Simulation summary

| formula | space group | case | functional | remark | result |
|---|---|---|---|---|---|
| YWN3 | P21/m | electron carriers | HSE06 + SOC | - | 900 K Seebeck coefficient when doped to 1e+18 carriers per cubic centimeter -586 μV/K; 900 K Seebeck coefficient when doped to 1e+19 carriers per cubic centimeter -389 μV/K; 900 K Seebeck coefficient when doped to 1e+20 carriers per cubic centimeter -200 μV/K; 900 K Seebeck coefficient when doped to 1e+21 carriers per cubic centimeter -61 μV/K |
| Ag2HgGeTe2S2 | Fmm2 | electron carriers | r2SCAN + SOC | The undoped crystal's own electrons and holes change the coefficient by 10 μV/K or more up to 10¹⁸ per cm³ at 300 K, up to 10¹⁹ at 600 K and up to 10²⁰ at 900 K, and the second set's often at heavier doping and lower temperature too. Those values hang on the overlap, and on giving electrons and holes the same relaxation time. r2SCAN can close a real gap. HSE06 gives these bands a gap of 0.43 eV | 900 K Seebeck coefficient when doped to 1e+18 carriers per cubic centimeter -50 μV/K; 900 K Seebeck coefficient when doped to 1e+19 carriers per cubic centimeter -69 μV/K; 900 K Seebeck coefficient when doped to 1e+20 carriers per cubic centimeter -126 μV/K |
| magnesium tetrafluoroborate | C2/m | free holes | HSE06 + SOC | The holes are so heavy that they may hop rather than move in bands, which the calculation assumes | 900 K Seebeck coefficient when doped to 1e+18 carriers per cubic centimeter 913 μV/K; 900 K Seebeck coefficient when doped to 1e+19 carriers per cubic centimeter 715 μV/K; 900 K Seebeck coefficient when doped to 1e+20 carriers per cubic centimeter 517 μV/K; 900 K Seebeck coefficient when doped to 1e+21 carriers per cubic centimeter 320 μV/K |
| CdGeO3 ilmenite | R-3 | holes | HSE06 + SOC | - | 900 K Seebeck coefficient when doped to 1e+18 carriers per cubic centimeter 917 μV/K; 900 K Seebeck coefficient when doped to 1e+19 carriers per cubic centimeter 719 μV/K; 900 K Seebeck coefficient when doped to 1e+20 carriers per cubic centimeter 521 μV/K; 900 K Seebeck coefficient when doped to 1e+21 carriers per cubic centimeter 323 μV/K |
| ScSi4B18C | C2/m | free holes | r2SCAN + SOC | The undoped crystal's own electrons and holes change the coefficient by 10 μV/K or more up to 10¹⁸ per cm³ at 900 K, and the second set's often at heavier doping and lower temperature too. Those values hang on the gap, and on giving electrons and holes the same relaxation time. r2SCAN usually makes a gap too narrow | 900 K Seebeck coefficient when doped to 1e+18 carriers per cubic centimeter 660 μV/K; 900 K Seebeck coefficient when doped to 1e+19 carriers per cubic centimeter 536 μV/K; 900 K Seebeck coefficient when doped to 1e+20 carriers per cubic centimeter 339 μV/K; 900 K Seebeck coefficient when doped to 1e+21 carriers per cubic centimeter 150 μV/K |
| DyRh3C | Pm-3m | holes | r2SCAN + SOC | The undoped crystal's own electrons and holes change the coefficient by 10 μV/K or more up to 10²⁰ per cm³ at 300 K, up to 10²⁰ at 600 K and up to 10²¹ at 900 K, and the second set's often at heavier doping and lower temperature too. Those values, of which some even have their sign reversed, hang on the overlap, and on giving electrons and holes the same relaxation time. r2SCAN can close a real gap. In the DFT code and without spin-orbit coupling, HSE06 gives these bands no gap | 900 K Seebeck coefficient when doped to 1e+18 carriers per cubic centimeter -7 μV/K; 900 K Seebeck coefficient when doped to 1e+19 carriers per cubic centimeter -7 μV/K; 900 K Seebeck coefficient when doped to 1e+20 carriers per cubic centimeter -4 μV/K; 900 K Seebeck coefficient when doped to 1e+21 carriers per cubic centimeter 28 μV/K |
| Na5GaGe2 | P21/m | electrons | r2SCAN + SOC | The undoped crystal's own electrons and holes change the coefficient by 10 μV/K or more up to 10¹⁸ per cm³ at 600 K and up to 10¹⁹ at 900 K, and the second set's often at heavier doping and lower temperature too. Those values hang on the gap, and on giving electrons and holes the same relaxation time. r2SCAN usually makes a gap too narrow. HSE06 gives these bands a gap of 0.38 eV | 900 K Seebeck coefficient when doped to 1e+18 carriers per cubic centimeter -214 μV/K; 900 K Seebeck coefficient when doped to 1e+19 carriers per cubic centimeter -274 μV/K; 900 K Seebeck coefficient when doped to 1e+20 carriers per cubic centimeter -219 μV/K; 900 K Seebeck coefficient when doped to 1e+21 carriers per cubic centimeter -104 μV/K |
| titanium(IV) iodate | P-1 | electron carriers | r2SCAN + SOC | - | 900 K Seebeck coefficient when doped to 1e+18 carriers per cubic centimeter -701 μV/K; 900 K Seebeck coefficient when doped to 1e+19 carriers per cubic centimeter -503 μV/K; 900 K Seebeck coefficient when doped to 1e+20 carriers per cubic centimeter -310 μV/K; 900 K Seebeck coefficient when doped to 1e+21 carriers per cubic centimeter -142 μV/K |
| KTbGeS4 | P21 | free holes | HSE06 hybrid DFT | - | 900 K Seebeck coefficient when doped to 1e+18 carriers per cubic centimeter 704 μV/K; 900 K Seebeck coefficient when doped to 1e+19 carriers per cubic centimeter 506 μV/K; 900 K Seebeck coefficient when doped to 1e+20 carriers per cubic centimeter 310 μV/K; 900 K Seebeck coefficient when doped to 1e+21 carriers per cubic centimeter 134 μV/K |
| Pt5AlP | P4/mmm | electrons | r2SCAN + SOC | The undoped crystal's own electrons and holes change the coefficient by 10 μV/K or more up to 10²¹ per cm³ at 300 K, up to 10²¹ at 600 K and up to 10²¹ at 900 K, and the second set's often at heavier doping and lower temperature too. Those values hang on the overlap, and on giving electrons and holes the same relaxation time. r2SCAN can close a real gap. HSE06 gives these bands no gap | 900 K Seebeck coefficient when doped to 1e+18 carriers per cubic centimeter -4 μV/K; 900 K Seebeck coefficient when doped to 1e+19 carriers per cubic centimeter -4 μV/K; 900 K Seebeck coefficient when doped to 1e+20 carriers per cubic centimeter -5 μV/K; 900 K Seebeck coefficient when doped to 1e+21 carriers per cubic centimeter -16 μV/K |
| LaBiO4 | C2/c | electron carriers | r2SCAN + SOC | - | 900 K Seebeck coefficient when doped to 1e+18 carriers per cubic centimeter -542 μV/K; 900 K Seebeck coefficient when doped to 1e+19 carriers per cubic centimeter -346 μV/K; 900 K Seebeck coefficient when doped to 1e+20 carriers per cubic centimeter -165 μV/K; 900 K Seebeck coefficient when doped to 1e+21 carriers per cubic centimeter -51 μV/K |
| Ba4ZrTi3O12 | R-3m | electron carriers | HSE06 + SOC | - | 900 K Seebeck coefficient when doped to 1e+18 carriers per cubic centimeter -631 μV/K; 900 K Seebeck coefficient when doped to 1e+19 carriers per cubic centimeter -434 μV/K; 900 K Seebeck coefficient when doped to 1e+20 carriers per cubic centimeter -248 μV/K; 900 K Seebeck coefficient when doped to 1e+21 carriers per cubic centimeter -121 μV/K |
| CaAgBiF6 | P42nm | free holes | r2SCAN + SOC | The holes are so heavy that they may hop rather than move in bands, which the calculation assumes | 900 K Seebeck coefficient when doped to 1e+18 carriers per cubic centimeter 823 μV/K; 900 K Seebeck coefficient when doped to 1e+19 carriers per cubic centimeter 624 μV/K; 900 K Seebeck coefficient when doped to 1e+20 carriers per cubic centimeter 426 μV/K; 900 K Seebeck coefficient when doped to 1e+21 carriers per cubic centimeter 222 μV/K |
| BaTa2O6 | P-31m | holes | HSE06 + SOC | - | 900 K Seebeck coefficient when doped to 1e+18 carriers per cubic centimeter 727 μV/K; 900 K Seebeck coefficient when doped to 1e+19 carriers per cubic centimeter 530 μV/K; 900 K Seebeck coefficient when doped to 1e+20 carriers per cubic centimeter 338 μV/K; 900 K Seebeck coefficient when doped to 1e+21 carriers per cubic centimeter 180 μV/K |
| BeZnSi2As4 | I-4 | free holes | r2SCAN + SOC | - | 900 K Seebeck coefficient when doped to 1e+18 carriers per cubic centimeter 654 μV/K; 900 K Seebeck coefficient when doped to 1e+19 carriers per cubic centimeter 458 μV/K; 900 K Seebeck coefficient when doped to 1e+20 carriers per cubic centimeter 269 μV/K; 900 K Seebeck coefficient when doped to 1e+21 carriers per cubic centimeter 119 μV/K |
| CdGa4P4S | R3m | electron carriers | r2SCAN + SOC | - | 900 K Seebeck coefficient when doped to 1e+18 carriers per cubic centimeter -687 μV/K; 900 K Seebeck coefficient when doped to 1e+19 carriers per cubic centimeter -489 μV/K; 900 K Seebeck coefficient when doped to 1e+20 carriers per cubic centimeter -295 μV/K; 900 K Seebeck coefficient when doped to 1e+21 carriers per cubic centimeter -124 μV/K |